| crystal | symmetry | method | result |
|---|---|---|---|
| Eu2Br5 | P21/m | r2SCAN+rVV10 | cell volume V (Z = 2) 439.0 Å³ |
| Mg4La4Al3CdIn4 | P-43m | PET-OMat-S (machine-learned potential) | cell volume 408.8 Å³; number of atoms in the cell 16; volume per atom 25.55 Å³ |
| BeZn2Ge3As6 | C2 | DFT-r2SCAN | unit cell volume (24 atoms) 517.1 Å³ |
| Sn6Ge5Si | P3m1 | SevenNet-l3i5 (machine-learned potential) | cell volume (Z = 1) 353.2 Å³ |
| Ni2CuIn | P4/mmm | DFT-r2SCAN | unit cell volume (Z = 1) 51.62 Å³; volume per atom 12.91 Å³ |
| AgCuZnGeTe4 | I-4 | r2SCAN+rVV10 | volume of the unit cell 454.7 Å³; number of atoms in the cell 16 |
| TiIrNi2Si4 | Pm | SevenNet-l3i5 (machine-learned potential) | unit cell volume 103.4 Å³; number of formula units Z 1 |
| alpha-quartz SiO2 | P3221 | DFT-r2SCAN | unit cell volume (Z = 3) 113.9 Å³; volume per atom 12.65 Å³ |